1. edgarbaileyite (Hg6Si2O7): PBE+D3(BJ) unit-cell volume 517.3 Å³, number of formula units Z 2
2. ZnCr2Se4 (space group #186): r2SCAN unit-cell volume 581.3 Å³, number of atoms in the cell 28
3. LiMn5N6 (space group #12): r2SCAN unit-cell volume (24 atoms) 211.4 Å³
4. CaAlSiN3 (CASN) (space group #4): PET-OMAD-S (machine-learned potential) unit-cell volume (12 atoms) 140.2 Å³
5. Sr4V4O11 (space group C2/m): HSE06 unit-cell volume (Z = 2) 468.5 Å³
6. Ga5As4Sb (space group #160): LDA unit-cell volume (hexagonal axes) 699.7 Å³, number of formula units Z 3
7. RhCo2Pt (space group #119): SevenNet-0 (machine-learned potential) unit-cell volume 104.5 Å³, number of formula units Z 2
8. Ni2RhIr2 (space group #12): r2SCAN unit-cell volume 254.6 Å³, number of atoms in the cell 20
9. PdCu (space group #166): PBEsol unit-cell volume (hexagonal axes, Z = 3) 78.67 Å³
10. ordered Mg0.75Zn0.25Te (space group #215): r2SCAN unit-cell volume 259.6 Å³, number of atoms in the cell 8
11. antiperovskite Sr3NSb (space group #221): r2SCAN unit-cell volume (Z = 1) 140.2 Å³
12. Nb2Cr2CN (space group #99): PBEsol unit-cell volume 66.54 Å³, number of atoms in the cell 6